First-principles data

Ba3HgTe2F4 (I-4m2) by rev-vdW-DF2 → volume of the conventional unit cell (20 atoms) 513.4 Å³
NiCu9 (P-6m2) by MACE-MPA-0 (machine-learned potential) → volume of the conventional unit cell 119.0 Å³, number of atoms in the cell 10, volume per atom 11.90 Å³
Tb4GaS3 (Pm-3m) by DFT (r2SCAN) → volume of the conventional unit cell 179.0 Å³, number of atoms in the cell 8
Mn2PtPd (Pmmm) by DFT (PBEsol) (remark: not the ground state) → volume of the conventional unit cell (Z = 1) 57.67 Å³, volume per atom 14.42 Å³
NaEuMo2O8 (I-4m2) by DFT (r2SCAN) → volume of the conventional unit cell (24 atoms) 358.3 Å³, volume per atom 14.93 Å³
PbBe2N2 (I4/mcm) by DFT (r2SCAN) → volume of the conventional unit cell (Z = 4) 244.8 Å³
CsAsS6 (Pmn21) by r2SCAN+rVV10 → volume of the conventional unit cell 457.9 Å³, number of formula units Z 2, volume per atom 28.62 Å³
Sc3Ru2Tl (P4/mmm) by DFT (PBEsol) → volume of the conventional unit cell 108.0 Å³, number of atoms in the cell 6
TiW2Se4Te2 (P3m1) by r2SCAN+rVV10 → volume of the conventional unit cell 208.8 Å³, number of atoms in the cell 9
Li3Zn4SbS8 (P-4) by DFT (r2SCAN) → volume of the conventional unit cell (Z = 1) 328.2 Å³, volume per atom 20.51 Å³
Cd2OSe (I-42d) by DFT (r2SCAN) → volume of the conventional unit cell (16 atoms) 348.0 Å³
BSe (R-3m) by DFT (LDA) → volume of the conventional unit cell (hexagonal axes) 189.1 Å³, number of atoms in the cell 12
CaB2C2 (Pnnm) by HISS → volume of the conventional unit cell 108.4 Å³, number of atoms in the cell 10
Ge2S3Te (P3m1) by r2SCAN+rVV10 → volume of the conventional unit cell 130.6 Å³, number of formula units Z 1
benitoite-type BaSi4O9 by DFT (PBEsol) → volume of the conventional unit cell 344.1 Å³, number of atoms in the cell 28
Ag2GeS3 (Cmc2_1) by SOGGA → volume of the conventional unit cell (24 atoms) 509.1 Å³
beta-quartz GeO2 (P6_222) by PET-OMat-S (machine-learned potential) → volume of the conventional unit cell (Z = 3) 151.1 Å³
ScNaF4 (P4/mmm) by SevenNet-0 (machine-learned potential) → volume of the conventional unit cell 72.18 Å³, number of atoms in the cell 6
RbCdGe (P2_1/c) by DFT (r2SCAN) → volume of the conventional unit cell (12 atoms) 363.7 Å³
Sc3GaAlN5 (I4mm) by DFT (r2SCAN) → volume of the conventional unit cell 210.0 Å³, number of formula units Z 2, volume per atom 10.50 Å³
Ti2CoNi (P4/mmm) by DFT (r2SCAN) → volume of the conventional unit cell (Z = 1) 53.48 Å³
Au4Al (I4/m) by DFT (r2SCAN) → volume of the conventional unit cell 168.8 Å³, number of atoms in the cell 10
Ba3Fe2O7 (I4/mmm) by r2SCAN+U → volume of the conventional unit cell 335.0 Å³, number of atoms in the cell 24
KInSiGeO6 (C2) by hybrid DFT (HSE06) → volume of the conventional unit cell (Z = 4) 518.0 Å³, volume per atom 12.95 Å³
Cs2LiAlCl6 (P-3m1) by r2SCAN+rVV10 → volume of the conventional unit cell (10 atoms) 261.1 Å³
IrCu (P-6m2) by PET-OMAD-S (machine-learned potential) → volume of the conventional unit cell (2 atoms) 25.93 Å³
Mo3VS4Se4 (P3m1) by PBE+D3(BJ) → volume of the conventional unit cell (12 atoms) 220.0 Å³, volume per atom 18.34 Å³
Zr2Al3Ni (R-3m) by SevenNet-l3i5 (machine-learned potential) → volume of the conventional unit cell (hexagonal axes) 302.1 Å³, number of formula units Z 3
ZrV2S5 (P4/mmm) by r2SCAN+rVV10 → volume of the conventional unit cell 138.0 Å³, number of formula units Z 1
MnFe3 (P2/m) by DFT (PBEsol) → volume of the conventional unit cell 42.91 Å³, number of formula units Z 1
Mn3CoPd2As3 (Amm2) by DFT (r2SCAN) → volume of the conventional unit cell 274.3 Å³, number of atoms in the cell 18
NiO (P4_2/mmc) by DFT (PBEsol) → volume of the conventional unit cell 38.32 Å³, number of formula units Z 2